With Stillinger-Weber (force field), we obtain for ordered HgS0.5Se0.5 [P3m1, no. 156] a volume of the conventional unit cell of 106.3 Å³, a number of atoms in the cell of 4 and a volume per atom of 26.56 Å³.